Calculated properties

With r²SCAN+rVV10, we obtain for rhombohedral AuCrS2 (space group #166) a magnetic moment of 0.00 μB/formula unit.